Computed values

Crystal, Space group, Theory, Remark, Result
TaCo3 intermetallic, #69, optB86b-vdW, another spin order may be lower, net moment 2.17 μB per formula unit
SrMn2O3, Cmmm, DFT-PBEsol, another spin order may be lower, net magnetic moment 6.79 μB per formula unit
CoSbO4, C2/c, DFT (r2SCAN), another spin order may be lower, net magnetic moment 2.00 μB per formula unit
Ca2CuF8 (calcium copper fluoride), #12, DFT (r2SCAN), other calculations of this phase find no net moment, magnetic moment 1.00 μB/formula unit
Sc3Co2Al intermetallic, #227, DFT (r2SCAN), -, net moment per formula unit 0.00 μB
NaMgCd3P3 (sodium magnesium cadmium phosphide), #11, DFT (r2SCAN), -, magnetic moment 0.00 μB per formula unit
Ti6In2O (titanium indium oxide), #225, DFT (r2SCAN), -, total spin moment 0.00 μB/formula unit
LiOsWO6 (lithium osmium tungsten oxide), #60, HSE06+D3, -, total magnetic moment 0.00 μB/formula unit
NaScO2 (sodium scandium oxide), #15, r2SCAN+rVV10, -, net moment 0.00 μB per formula unit
RbBaBiF6 (rubidium barium bismuth fluoride), #143, hybrid DFT (HSE06), -, magnetic moment 0.00 μB per formula unit
Ni5Au3, I4/mmm, DFT (LDA), another spin order may be lower, magnetic moment 2.02 μB per formula unit
InVTe4 (indium vanadium telluride), #187, PBE+D3(BJ), another spin order may be lower, magnetic moment 1.42 μB per formula unit